When Sr<sub>3</sub>Ca<sub>3</sub>HfO<sub>8</sub> (C2/m, No. 12) (+1% strain applied along the [001] axis) is calculated with PBEsol, the strain energy is 0.642 meV atom⁻¹ and the applied uniaxial stress (σ > 0 for tension) is 1.480 GPa.